Computed values

[AM05] monoclinic SrCaMgSe3 (space group C2/c, No. 15) (remark: doubtful: the cell and its end members may not have kept one structure): mixing enthalpy with respect to Immm Ca2MgSe3 and Immm Sr2MgSe3 = 7.498 meV/atom